DFT results

Sb3AsS6 [#36] by r2SCAN+rVV10 and r2SCAN -> wavenumber of the most intense Raman band 54 cm-1, area percentage of the strongest Raman peak 14, scattering efficiency of the most intense Raman band 7200 ×10⁻⁹ per cm per sr, combined scattering efficiency of all Raman-active modes 50000 ×10⁻⁹ per cm per sr, average high-frequency dielectric constant ε∞ 8.30
La4Ti3O12 [#148] by r2SCAN -> wavenumber of the most intense Raman band 695 cm-1, area percentage of the strongest Raman peak 24, scattering efficiency of the most intense Raman band 450 ×10⁻⁹ per cm per sr, combined scattering efficiency of all Raman-active modes 1900 ×10⁻⁹ per cm per sr, average high-frequency dielectric constant ε∞ 5.50
ZnGaAlO4 [#74] by r2SCAN -> wavenumber of the most intense Raman band 632 cm-1, area percentage of the strongest Raman peak 46, scattering efficiency of the most intense Raman band 16 ×10⁻⁹ per cm per sr, combined scattering efficiency of all Raman-active modes 35 ×10⁻⁹ per cm per sr, average high-frequency dielectric constant ε∞ 3.53
KZn2(BO3)Br2 [#155] by r2SCAN -> wavenumber of the most intense Raman band 62 cm-1, area percentage of the strongest Raman peak 61, scattering efficiency of the most intense Raman band 67 ×10⁻⁹ per cm per sr, combined scattering efficiency of all Raman-active modes 110 ×10⁻⁹ per cm per sr, average high-frequency dielectric constant ε∞ 2.56
SrCaAl4O8 [#44] by r2SCAN -> wavenumber of the most intense Raman band 502 cm-1, area percentage of the strongest Raman peak 36, scattering efficiency of the most intense Raman band 22 ×10⁻⁹ per cm per sr, combined scattering efficiency of all Raman-active modes 61 ×10⁻⁹ per cm per sr, average high-frequency dielectric constant ε∞ 2.84
Li3TaO4 (trilithium tantalate) [#31] by r2SCAN -> wavenumber of the most intense Raman band 840 cm-1, area percentage of the strongest Raman peak 35, scattering efficiency of the most intense Raman band 59 ×10⁻⁹ per cm per sr, combined scattering efficiency of all Raman-active modes 170 ×10⁻⁹ per cm per sr, average high-frequency dielectric constant ε∞ 2.98
rhombohedral neodymium aluminium borate by r2SCAN -> wavenumber of the most intense Raman band 1023 cm-1, area percentage of the strongest Raman peak 24, scattering efficiency of the most intense Raman band 11 ×10⁻⁹ per cm per sr, combined scattering efficiency of all Raman-active modes 47 ×10⁻⁹ per cm per sr, average high-frequency dielectric constant ε∞ 3.13
delafossite CuScO2 [R-3m] by r2SCAN -> wavenumber of the most intense Raman band 391 cm-1, area percentage of the strongest Raman peak 56, scattering efficiency of the most intense Raman band 180 ×10⁻⁹ per cm per sr, combined scattering efficiency of all Raman-active modes 330 ×10⁻⁹ per cm per sr, average high-frequency dielectric constant ε∞ 5.51
ZnInGaS4 [#82] by r2SCAN -> wavenumber of the most intense Raman band 216 cm-1, area percentage of the strongest Raman peak 46, scattering efficiency of the most intense Raman band 1000 ×10⁻⁹ per cm per sr, combined scattering efficiency of all Raman-active modes 2200 ×10⁻⁹ per cm per sr, average high-frequency dielectric constant ε∞ 5.44
Li2ZrTeO6 [#146] by r2SCAN -> wavenumber of the most intense Raman band 810 cm-1, area percentage of the strongest Raman peak 24, scattering efficiency of the most intense Raman band 160 ×10⁻⁹ per cm per sr, combined scattering efficiency of all Raman-active modes 680 ×10⁻⁹ per cm per sr, average high-frequency dielectric constant ε∞ 3.97
Pr4NS3Cl3 [#186] by r2SCAN -> wavenumber of the most intense Raman band 247 cm-1, area percentage of the strongest Raman peak 13, scattering efficiency of the most intense Raman band 170 ×10⁻⁹ per cm per sr, combined scattering efficiency of all Raman-active modes 1400 ×10⁻⁹ per cm per sr, average high-frequency dielectric constant ε∞ 5.28
HgGa4P4Se [#160] by r2SCAN -> wavenumber of the most intense Raman band 129 cm-1, area percentage of the strongest Raman peak 35, scattering efficiency of the most intense Raman band 990 ×10⁻⁹ per cm per sr, combined scattering efficiency of all Raman-active modes 2800 ×10⁻⁹ per cm per sr, average high-frequency dielectric constant ε∞ 9.78
ZrTi2O6 [#1] by r2SCAN -> wavenumber of the most intense Raman band 629 cm-1, area percentage of the strongest Raman peak 6, scattering efficiency of the most intense Raman band 220 ×10⁻⁹ per cm per sr, combined scattering efficiency of all Raman-active modes 3600 ×10⁻⁹ per cm per sr, average high-frequency dielectric constant ε∞ 5.91
ScSbO3 [R3m] by r2SCAN -> wavenumber of the most intense Raman band 429 cm-1, area percentage of the strongest Raman peak 21, scattering efficiency of the most intense Raman band 190 ×10⁻⁹ per cm per sr, combined scattering efficiency of all Raman-active modes 910 ×10⁻⁹ per cm per sr, average high-frequency dielectric constant ε∞ 4.36
α-manganese monoarsenide [#194] by r2SCAN -> wavenumber of the most intense Raman band 155 cm-1
Bi2ScInO6 [#146] by r2SCAN -> wavenumber of the most intense Raman band 76 cm-1, area percentage of the strongest Raman peak 24, scattering efficiency of the most intense Raman band 720 ×10⁻⁹ per cm per sr, combined scattering efficiency of all Raman-active modes 3000 ×10⁻⁹ per cm per sr, average high-frequency dielectric constant ε∞ 5.36